When RuCuZn6 (Cmmm, orthorhombic) is calculated with r2SCAN, the reflectivity at 450 nm is 50 %, the reflectivity at 550 nm is 48 %, the reflectivity at 633 nm is 54 % and the reflectivity at 650 nm is 54 %.